DFT results

Compound; Symmetry; Functional; Result
Ba₂Au₂Te₂S; #166; PBE; unit cell volume (hexagonal axes, Z = 3) 702.7 Å³
LaInSe₃; #62; r2SCAN+rVV10; "volume of the unit cell 527.8 Å³; number of atoms in the cell 20"
B₂Al₃NP₄; #160; r2SCAN; "unit cell volume (hexagonal axes) 440.8 Å³; number of formula units Z 3; volume per atom 14.69 Å³"
ordered PtNiSi₀.₅Ge₁.₅; #6; MACE-MPA-0 (machine-learned potential); "volume of the unit cell 119.7 Å³; number of atoms in the cell 8"
Cs2NaInBr5Cl; I4mm; r2SCAN; unit cell volume (Z = 2) 679.9 Å³
HfTeHF; #47; PET-MAD-S 1.6 (machine-learned potential); volume of the conventional unit cell (Z = 1) 90.81 Å³
Zr3TiN5; Cmc21; r2SCAN; cell volume (Z = 4) 419.0 Å³
La₃AgSnSe₇; #173; r2SCAN+rVV10; "conventional cell volume 638.9 Å³; number of formula units Z 2"